Simulation summary

| compound | space group | theory | result |
|---|---|---|---|
| HgZn3Se3S | R3m | r2SCAN meta-GGA | unit cell volume (hexagonal axes) 562.8 Å³; number of atoms in the cell 24 |
| Co5LaH3 | Amm2, #38 | r2SCAN meta-GGA | cell volume V 194.4 Å³; number of formula units Z 2 |